tetragonal MgLa2GaN in P4/mmm by PET-OMat-S (machine-learned potential) → highest zone-center phonon frequency of the computed cell 430.5 cm-1
monoclinic Al4TiO8 in C2/m, Si_Al, 4i site, fractional coordinates 0.46, 0, 0.29, growth regime where this defect forms most readily by r²SCAN with HSE06 band edges (remark: further charges may be stable; Its formation energy is below zero at every Fermi level, so either the crystal takes up this defect in bulk, or a competing phase that would limit it isn't listed) → formation energy at the VBM for charge state +1 -3.36 eV
Y3Ir2Ge4 in C2/m by r²SCAN → C_abs/V of a small sphere in water (400–700 nm) 14 μm²/μm³, C_abs/V of a small sphere in water (700–1350 nm) 5.6 μm²/μm³
orthorhombic AgCrHfS4 (101) surface in Imma, terminated by half a plane of Cr, with Ag beneath, from the bulk band edges by HSE06 → valence band maximum below the vacuum level 5.25 eV
cubic Ti3HfO in Pm-3m by TM → formation energy per atom -1.12 eV atom⁻¹
tetragonal Zr3Tc2Al in P4/mmm by r²SCAN → spectral reflectance R(λ) at 450 nm 58 %, spectral reflectance R(λ) at 550 nm 56 %, spectral reflectance R(λ) at 633 nm 53 %, spectral reflectance R(λ) at 650 nm 53 %
C5H5NTe3 in P-1, +2.4% biaxial strain in the (001) plane by r²SCAN+D3(BJ) → lattice constant a 4.573 Å, cell length b 7.380 Å, c 13.37 Å, mass per unit volume 3.586 g/cm^3, avg. NN distance rNN 1.395 Å, shortest bond length from C to its first coordination sphere 1.086 Å
triclinic YBO3 in P-1 by r²SCAN → number of electrons in occupied 4d states per Y atom 1.1, mean energy of the filled yttrium 4d states measured from the valence band edge -3.05 eV, number of electrons in occupied 2p states per B atom 1.0, mean energy of the filled boron 2p states measured from the valence band edge -4.27 eV, number of electrons in occupied 2p states per O atom 4.9, mean energy of the filled oxygen 2p states measured from the valence band edge -2.55 eV
monoclinic K4Ba2GeP4 in Cc by r²SCAN+rVV10 shifted to the HSE06 gap → n (λ = 589 nm, E at 28° to a) 2.77, nb(589 nm) 2.86, n at 589 nm along the indicatrix axis 30° from the crystallographic c axis 2.90
In3GaAs2Sb2 in Cm by PET-OMat-S+D3(BJ) (machine-learned potential) → K0 49 GPa
trigonal Sc7Zr2 in P-31m by r²SCAN → density of states at the Fermi energy 1.16 per eV per atom
hexagonal Sc2Co3Ni in P6_3/mmc by r²SCAN → number of electrons in occupied 3d states per Sc atom 2.0, Sc 3d-band center vs. EF (occupied states) -2.21 eV, number of electrons in occupied 3d states per Co atom 7.8, Co 3d-band center vs. EF (occupied states) -2.48 eV, number of electrons in occupied 3d states per Ni atom 8.9, Ni 3d-band center vs. EF (occupied states) -2.05 eV
orthorhombic NaLi2AsO4 in Pmn2_1, at 300 kelvin by r²SCAN → heat-carrier mean free path (median) 30 nm, median group speed of heat-conducting phonon modes 3.3 km s⁻¹, median τ of heat-carrying phonons 9.4 ps
monoclinic MgZn2S3 in Cc, temperature: 300, mass of: Mg, mass: 65.4 by Boltzmann equation in r²SCAN, with Mg's mass set to 65.4 → average lattice thermal conductivity at 300 K (BTE, r2SCAN) with the atomic mass of one element changed 23.38 W/(m·K), lattice thermal conductivity along the most conductive direction at 300 K (BTE, r2SCAN, atomic mass of one element changed) 24.63 W/(m·K), lattice thermal conductivity along the least conductive direction at 300 K (BTE, r2SCAN, one element's atomic mass modified) 22.73 W/(m·K), ratio of maximum to minimum directional lattice thermal conductivity at 300 K from the Boltzmann transport equation with r2SCAN and an altered atomic mass for one element 1.08, isotopically pure average lattice thermal conductivity at 300 K (r2SCAN, BTE, one element's mass changed) 25.12 W/(m·K), mean phonon Γ/ω at 300 K (r2SCAN BTE, atomic mass of one species altered) 1.74 %
monoclinic Zr2V2C3 in C2/m by r²SCAN+Gutzwiller → mass enhancement in the Gutzwiller approximation 1.05, RMS local magnetic moment along one axis on the most magnetic site (Gutzwiller approximation) 1.67 μ_B
CsTcH2F8 in P-1 by r²SCAN shifted to the HSE06 gap → refractive index at 589 nm in a direction 30° from the b axis 1.50, n at 589 nm along the indicatrix axis 30° from the crystallographic c axis 1.57, n (λ = 589 nm, E at 26° to a) 1.60
monoclinic Cs3ThU2Te6 in C2/m by r²SCAN+rVV10 → mean atomic volume 40.4 Å3/atom
monoclinic Cs2UO2(NO3)4 in P2_1/c by r²SCAN+rVV10 → mean atomic volume 15.0 Å3/atom
CaGeO3 wollastonite by r²SCAN → Ca RMS displacement per axis at 0 K 0.048 Å, Ge RMS displacement per axis at 0 K 0.036 Å, O RMS displacement per axis at 0 K 0.062 Å
cubic K4UTa3O12 in Im-3m by r²SCAN+U shifted to the HSE06 gap → static refractive index n(0) 2.07, electronic dielectric constant 4.29, 589 nm refractive index 2.13, constringence 25, direct optical absorption onset E_onset at 1 μm⁻¹ 4.48 eV, computed optical absorption onset relative to Eg 1.13 eV
cubic K2MnI6 in Fm-3m by PET-OMat-S (machine-learned potential) → VRH Poisson's ratio 0.335, polycrystalline longitudinal sound velocity 1.962 km s⁻¹, polycrystalline transverse sound velocity 0.978 km s⁻¹, Debye characteristic temperature from elastic data 95.11 K
rhombohedral La8Ti5Tc3O28 in R-3m by r²SCAN+U → maximum on-site magnetic moment 1.72 μ_B, μ0M 0.00 T, energy of the lowest non-ferromagnetic order relative to the ferromagnetic state -35 meV per magnetic atom
hexagonal Ca3In4Ge2 in P-62m by r²SCAN → average interband ε₂ between 800 and 2500 nm 27
rhombohedral RbBiSe2 in R-3m by r²SCAN+rVV10 shifted to the HSE06 gap → index of refraction at 589 nm for light polarized perpendicular to the c-axis 3.67, nc(589 nm) 3.10
orthorhombic Sc12Co5Ga in Immm by r²SCAN → average QTAIM charge of Sc 1.18 e, average QTAIM charge of Co -2.33 e, average QTAIM charge of Ga -2.53 e
orthorhombic La2AlSi2 in Pbam by r²SCAN → net magnetic moment μ 0.00 μB per atom
Pt4CuGa in C2/m by r²SCAN → distance between the nearest platinum and copper atoms 2.62 Å, distance between the nearest platinum and gallium atoms 2.62 Å
triclinic Hf2TaS5Te in P1, Se_S (site 2 of 5), substitution level 1/20 by rVV10 → density of electronic states g(E) within roughly 0.4 eV on either side of the Fermi level 0.365 states/eV per atom
monoclinic As2SO5 in Cm, external pressure of 5 GPa by CAM-B3LYP → computed direct band gap 7.219 eV
orthorhombic Cs2KGaSb2 in Ibam by r²SCAN+rVV10 → average QTAIM charge of Cs 0.69 e, average QTAIM charge of K 0.71 e, average QTAIM charge of Ga 0.28 e, average QTAIM charge of Sb -1.19 e
orthorhombic Ba2Au2Sn (100) surface in Immm, 9.5-Å-thick slab by r²SCAN+D3(BJ) → specific surface energy 0.74 J m-2
HfSn3S2Se6 in P2/m, P substituting for S, 1 in 4 by rVV10 → substitutional energy 1.87 eV